r²SCAN predicts that the (211) face of cubic mercuric fluoride (HgF2) (Fm-3m) has a surface energy of 0.5 J/m2. r²SCAN gives rhombohedral AlTlPm2Li4(10-14) (R-3m) a work function of 2.7 eV.